DFT results

[PET-OMAD-S+D3(BJ) (machine-learned potential)] InAl₂P₃ (space group Imm2): unit cell volume = 256.5 Å³, number of atoms in the cell = 12
[HSE06] Ca2PtH2 (space group I4/mmm): unit-cell volume = 162.8 Å³, number of atoms in the cell = 10
[SevenNet-l3i5 (machine-learned potential)] Co₃Pt₂Ni₄ (space group C2/m): volume of the unit cell (18 atoms) = 215.9 Å³
[r2SCAN+rVV10] scheelite lutetium vanadate: conventional cell volume = 268.8 Å³, number of atoms in the cell = 24, volume per atom = 11.20 Å³